Calculated properties

Na4AgTeO6 (space group No. 15); r2SCAN; volume: 12.4 Å³ per atom
Cs2Te2 (space group No. 55), electrons in the conduction band; r2SCAN + SOC (remark: The undoped crystal's own electrons and holes change the coefficient by 10 μV/K or more up to 10¹⁸ per cm³ at 900 K, and the second set's often at heavier doping and lower temperature too. Those values hang on the gap, and on giving electrons and holes the same relaxation time. r2SCAN usually makes a gap too narrow. HSE06 gives these bands a gap of 1.74 eV); Seebeck coefficient at 300 K (doping 1e+18 per cm³): -602 μV/K; Seebeck coefficient at 300 K (doping 1e+19 per cm³): -405 μV/K; Seebeck coefficient at 300 K (doping 1e+20 per cm³): -216 μV/K; Seebeck coefficient at 300 K (doping 1e+21 per cm³): -66 μV/K
AgH3C5O3S (space group No. 2), at 300 kelvin; r2SCAN; lattice thermal conductivity (c): 1.2 W/(m K)
InGa7As8 (space group No. 216); r2SCAN; specific heat at 300 K: 0.312 J/(g K)
CaMgGeO4 (space group No. 62); HSE06; theoretical least direct gap: 5.56 eV
Na3CoSc3O8 (space group R-3m); HSE06; theoretical band gap: 3.02 eV
Cs3Au2Br (space group No. 71), at 4 GPa; vdW-DF3-opt2 (remark: without LO-TO splitting); highest zone-center phonon frequency: 134 cm⁻¹
CaCuAs (space group No. 194); r2SCAN (remark: without LO-TO splitting); highest zone-center phonon frequency: 250 cm⁻¹
Sr2Mn2O4Se (space group No. 62), at 600 kelvin; r2SCAN; lattice thermal conductivity (a): 2.2 W/(m K); lattice thermal conductivity (b): 1.8 W/(m K); lattice thermal conductivity (c): 1.3 W/(m K)
V4CuAuC2 (space group No. 187); r2SCAN; absorption of a small sphere in water (400 to 700 nm): 14 μm²/μm³; absorption of a small sphere in water (700 to 1350 nm): 4.3 μm²/μm³
K2TlRhCl8 (space group No. 10); HSE06; theoretical band gap: 2.38 eV
CaRh6P4 (space group P-6m2); r2SCAN; mean Bader basin volume (Ca): 11.7 Å³; mean Bader basin volume (Rh): 14.8 Å³; mean Bader basin volume (P): 13.7 Å³